tetragonal In(101)/cubic ZnSe(110) interface by r²SCAN+rVV10 with HSE06 band edges (remark: this method failed a lab check: a barrier's change between two metals on one substrate) → electron barrier height 0.987 eV, hole barrier height 1.35 eV; vs observed: In on ZnSe: Schottky barrier for electrons = 0.91 eV (300 K, n-type)